SiO2 (C2)
functional: DFT-PBEsol
volume of the conventional unit cell (24 atoms): 412.3 Å³

SiGe3O8 (C2)
functional: DFT-PBEsol
volume of the conventional unit cell (24 atoms): 353.7 Å³

CaIr2Sn7 (I4/mmm)
functional: r2SCAN+rVV10
volume of the conventional unit cell: 461.9 Å³
number of formula units Z: 2
volume per atom: 23.10 Å³

Al7PAs2Sb4 (R3m)
functional: DFT-PBEsol
volume of the conventional unit cell (hexagonal axes): 1097 Å³
number of atoms in the cell: 42
volume per atom: 26.11 Å³